Calculated properties

- GaPO4 in C2221: r²SCAN conventional cell volume 335.0 Å³, number of formula units Z 4
- In2AsBi in I-42d: HSE06 unit cell volume (Z = 4) 528.5 Å³